First-principles data

r2SCAN+rVV10 run on monoclinic Cs₂Ac₂PaSe₆ (C2/m) finished: onset of opposite-spin states below the top of the valence band = 1.79 eV, energy separation between the spin-up and spin-down conduction band minima = 0.14 eV
r2SCAN+SOC run on monoclinic Co₃RhAs₄ (Pm) finished: μ_orb of Rh (spins ∥ b) = -0.006 μB
r²SCAN run on tetragonal Ti₃Ge (I4̄) finished: logarithmic volume derivative of the magnetic moment = 8.24, hydrostatic bulk modulus = 127 GPa
r2SCAN+rVV10 with HSE06 band edges run on tetragonal HfO₂(001)/Cu₂ZnSnSe₄(001) interface finished: valence band offset of HfO₂ with respect to Cu₂ZnSnSe₄ = -3.81 eV, conduction band offset of HfO₂ with respect to Cu₂ZnSnSe₄ = 1.73 eV
HSE06+SOC run on monoclinic ScO₂ (C2/m), holes finished: Seebeck coefficient (1e+18 cm⁻³ doping, 600 K) = 798 μV K⁻¹, Seebeck coefficient (1e+19 cm⁻³ doping, 600 K) = 600 μV K⁻¹, Seebeck coefficient (1e+20 cm⁻³ doping, 600 K) = 402 μV K⁻¹, Seebeck coefficient (1e+21 cm⁻³ doping, 600 K) = 212 μV K⁻¹
r2SCAN, quasi-harmonic to first order run on orthorhombic SrNiAl₂ (Cmcm) finished: mean linear thermal expansion coefficient at 300 K from r2SCAN = 13.1 ppm/K, linear thermal expansivity α averaged from 300 K to 1000 K using the r2SCAN meta-GGA = 13.9 ppm/K, average Grüneisen parameter at 300 K (r2SCAN) = 1.20, r2SCAN thermal pressure coefficient at 300 K = 2.21 MPa/K
r2SCAN+rVV10 run on tetragonal Pr₉Sb₅O₅ (P4/n) finished: avg. Im ε_inter for λ from 800 to 2500 nm = 2.6
r2SCAN+rVV10 run on MoO₃-II (P2₁/m), temp. 300 K finished: lattice thermal conductivity = 9.0 W/m·K, κL (isotopically pure) = 9.1 W/m·K, lattice thermal conductivity at a grain size of 100 nm = 6.6 W/m·K, lattice thermal diffusivity (D_lat) = 3.7 mm²/s, constant-volume volumetric heat capacity ρc_v = 2.42 MJ/(m³ K), Cv-weighted anharmonic phonon linewidth as % of frequency = 2.0